Simulation summary

We ran r2SCAN+rVV10 on C5H6N4O (P21, monoclinic) and found that its nearest neighbours (H–O) is 1.00 Å, its nearest neighbours (H–N) is 1.01 Å, its nearest neighbours (C–H) is 1.08 Å and its nearest neighbours (C–N) is 1.30 Å.